DFT results

CoP2 (cobalt diphosphide) (space group P21/c) was studied in r2SCAN, where its centre of the most intense infrared absorption band equals 357 cm⁻¹, its intensity of the strongest infrared line equals 638 km/mol, its IR intensity summed over all modes equals 2599 km/mol and its highest longitudinal-optic (LO) polar mode frequency equals 490 cm⁻¹.

Within r2SCAN, the thorium manganese boride ThMn2B2 (space group I4/mmm) is found to have a cell volume per atom of 13.7 Å³/atom.

Within r2SCAN, the lanthanum rhodium copper silicide LaRhCuSi2 (space group I-4m2) is found to have a La 5d electron count per atom (filled states) of 2.3, a normalized first moment of the occupied La 5d projected density of states about E_F of -2.70 eV, a La 4f electron count per atom (filled states) of 0.2, a normalized first moment of the occupied La 4f projected density of states about E_F of -2.17 eV, a Rh 4d electron count per atom (filled states) of 8.4 and a normalized first moment of the occupied Rh 4d projected density of states about E_F of -2.81 eV.

PrNi2Sn2 (space group I4/mmm) was studied in r2SCAN, where its absorption cross section per unit volume of a small sphere in water from 400 to 700 nm equals 16 μm²/μm³ and its absorption cross section per unit volume of a small sphere in water from 700 to 1350 nm equals 12 μm²/μm³.

Within r2SCAN, Sr4In5Sn6 (space group Cmc21) is found to have an average Bader volume of Sr of 21.6 Å³, an average Bader volume of In of 29.6 Å³ and an average Bader volume of Sn of 39.7 Å³.

Copper diffusing interstitially in orthorhombic yttrium fluoride (q = +2, unpaired electrons: 1) was studied in r2SCAN (remark: this method missed its lab check), where its migration energy E_m parallel to [0 1 0] equals 1.70 eV.

the yttrium cobalt iridium boride YCoIrB2 (space group I-4m2) was studied in r2SCAN, where its plasma frequency ω_p equals 4.64 eV, its root-mean-square Fermi velocity equals 6.09 ×10⁵ m/s, its ρλ equals 14.5 ×10⁻¹⁶ Ω m², its lowest plasma frequency ω_p equals 4.11 eV, its plasma frequency along the direction where it is highest equals 5.55 eV and its product of bulk resistivity and mean free path (ρ_0λ) along the optimal axis equals 10.6 ×10⁻¹⁶ Ω m².

Li on Sr's site in Sr2GaNbO6 (space group I4/m) (in the growth that favours it most) was studied in r2SCAN with HSE06 band edges (remark: further charges may be stable), where its E_f(q = +1, E_F = E_VBM) equals 2.24 eV, its E_f(q = 0, E_F = E_VBM) equals 2.66 eV and its E_f(q = -1, E_F = E_VBM) equals 3.34 eV.

the Co-Ir compound Co3Ir5 (space group C2/c) was studied in r2SCAN, where its elastic modulus c44 equals 146 GPa, its elastic modulus c55 equals 157 GPa, its elastic modulus c66 equals 119 GPa, its elastic modulus c15 equals -25.9 GPa, its elastic modulus c25 equals -3.5 GPa and its elastic modulus c35 equals 4.6 GPa.

Cu2NiSiSe4 (space group Fmm2) was studied in r2SCAN, where its Cu 3d PDOS at E_F (states/eV/Cu atom) equals 0.081, its Ni 3d PDOS at E_F (states/eV/Ni atom) equals 0.93, its Si 3p PDOS at E_F (states/eV/Si atom) equals 0.041 and its Se 4p PDOS at E_F (states/eV/Se atom) equals 0.097.

Within r2SCAN, the barium magnesium oxide Ba2MgO3 (space group C2/c) is found to have a mean Bader charge on barium atoms of 1.49 e, a mean Bader charge on magnesium atoms of 1.71 e and a mean Bader charge on oxygen atoms of -1.57 e.

Within r2SCAN, the Ti-Ta-W compound Ti2Ta4W3 (space group P-3m1) is found to have a plasma frequency ω_p of 4.81 eV, a root-mean-square Fermi velocity of 4.11 ×10⁵ m/s, a ρλ of 9.66 ×10⁻¹⁶ Ω m², a lowest plasma frequency ω_p of 4.56 eV, a plasma frequency along the direction where it is highest of 4.93 eV and a product of bulk resistivity and mean free path (ρ_0λ) along the optimal axis of 9.13 ×10⁻¹⁶ Ω m².

Phosphorus at an interstitial site in zircon-type hafnium silicate (under the most favorable growth conditions for the defect) was studied in r2SCAN with HSE06 band edges (remark: further charges may be stable), where its E_f(q = +4, E_F = E_VBM) equals -6.11 eV, its E_f(q = +3, E_F = E_VBM) equals -3.87 eV, its E_f(q = 0, E_F = E_VBM) equals 7.78 eV and its E_f(q = -1, E_F = E_VBM) equals 11.74 eV.

Within HSE06 with spin–orbit coupling, InP0.875As0.125/InP0.375As0.625, coherently strained to (001)-oriented GaSb is found to have a barrier height for electrons going from InP0.875As0.125 to InP0.375As0.625 of -0.237 eV, a barrier height for holes going from InP0.875As0.125 to InP0.375As0.625 of -0.104 eV, a calculated energy gap of InP0.875As0.125 of 0.858 eV and a calculated energy gap of InP0.375As0.625 of 0.517 eV.

Within r2SCAN, the copper niobium vanadium selenide Cu6NbVSe8 (space group P-42m) is found to have a highest longitudinal-optic (LO) polar mode frequency of 353 cm⁻¹.

Ca3Cu4Si4 (space group Immm) was studied in r2SCAN, where its density of states at the Fermi energy equals 0.45 per eV per atom.

Within r2SCAN, hexagonal gallium(III) sulfide (space group P61) is found to have a dimensionless Fröhlich coupling strength for electrons of 0.835, an E_b (electron polaron) of 28 meV, an electron polaron effective mass of 0.33 mₑ, a Frohlich coupling strength for holes of 2.02, a hole polaron stabilization energy of 71 meV and a polaron mass for holes of 2.6 mₑ.

Within r2SCAN, the zinc aluminum zirconium nitride ZnAl3ZrN5 (space group P21) is found to have a rigidity modulus of 87 GPa and a modulus of elasticity of 224 GPa.

Within r2SCAN with HSE06 band edges, Si on P's site in Ca5Al2P6 (space group Pbam) (site 4h at 0.01 0.41 0.5, in the growth that favours it most) is found to have an E_f(q = +1, E_F = E_VBM) of 1.62 eV, an E_f(q = 0, E_F = E_VBM) of 1.82 eV and an E_f(q = -1, E_F = E_VBM) of 2.50 eV.

Within TM, a (11-20)-oriented surface of Co-Ag-Cu compound Co2AgCu (space group R3m) (d_slab = 7.8 Å) is found to have a mean density of states in a window of roughly ±0.2 eV centred on E_F of 0.685 states/eV per atom, a near-E_F spin polarization of -47.21 % and a maximum atom-resolved spin moment of 1.950 μ_B.

Within r2SCAN, the Ta-Ru-Be compound TaRuBe (space group P-62m) is found to have an average imaginary part of the interband relative permittivity (800–2500 nm) of 13.

the yttrium iridium silicide Y4IrSi3 (space group Pmm2) was studied in r2SCAN, where its density of states at the Fermi energy equals 0.61 per eV per atom.

the Ca-Hf-Pt compound CaHfPt2 (space group P4/mmm) was studied in r2SCAN, where its cell volume per atom equals 20.0 Å³/atom.

Within r2SCAN, the (0001) surface of CaMg2Pt3 (space group P6/mmm) is found to have an E_surf of 1.07 J/m2.

the rubidium rhodium selenide RbRhSe2 (space group R-3m) was studied in r2SCAN shifted to the HSE06 gap, where its calculated blueshift of the absorption onset from the bandgap equals 0.10 eV, its threshold energy for direct absorption of 10 per micrometer equals 2.18 eV, its coefficient of direct absorption for 589 nm light equals 6.2 per μm and its theoretical maximum power conversion efficiency of a 0.5 μm thick solar cell from direct absorption equals 23.6 %.

the Mg-Mn-Al compound MgMn2Al (space group Fm-3m) was studied in r2SCAN, where its largest site-resolved magnetic moment equals 3.70 μ_B, its magnetisation μ_0M equals 1.34 T, its absolute spin polarisation at the Fermi level equals 42 % and its energy change from FM to the most stable non-FM ordering equals 29 meV per magnetic atom.

the strontium nickel germanide SrNi4Ge6 (space group I-42m) was studied in r2SCAN, where its resistivity–mean free path product along the worst axis equals 18.2 ×10⁻¹⁶ Ω m².

The 99Ru Mössbauer parameters of Ti-Mn-Ru compound Ti5MnRu4 (space group P4/mmm) was studied in r2SCAN, where its average isomer shift relative to Ru metal equals 0.05 mm/s.

Within r2SCAN+U+rVV10, the rubidium copper gold bromide RbCuAuBr6 (space group P1) is found to have a nearest-neighbour bond length d(Cu–Br) of 2.35 Å, a nearest-neighbour bond length d(Au–Br) of 2.42 Å and a nearest-neighbour bond length d(Rb–Br) of 3.43 Å.

the Y-Pt-Cu-Al compound YPt2CuAl (space group I-4m2) was studied in r2SCAN, where its nearest-neighbour bond length d(Pt–Al) equals 2.55 Å, its nearest-neighbour bond length d(Pt–Cu) equals 2.55 Å and its nearest-neighbour bond length d(Y–Pt) equals 3.01 Å.

Within HSE06+D3(BJ), the zirconium platinum sulfide ZrPt3S8 (space group P-3m1) (keeping the Hf3ZrS8 lattice) is found to have a calculated E_g of 1.41 eV.

In the lab, Ba2P2O7 (phase not stated) shows a density of 3.9 g/cm³ (listed as specific gravity). Within r2SCAN, Ba2P2O7 (space group Amm2) is found to have an energy above the convex hull of 38 meV atom⁻¹, an atomisation energy per atom of 5.77 eV atom⁻¹ and a theoretical density of 4.12 g/cm^3.